Simulation summary

Within r²SCAN, W (Pm-3n) (under uniaxial strain of -2% in the [111] direction) (remark: doubtful: the average over energy may be far from the value at the Fermi level itself, and can even change the other way) is found to have a density of electronic states g(E) within roughly 0.2 eV on either side of the Fermi level of 0.325 states/eV per atom.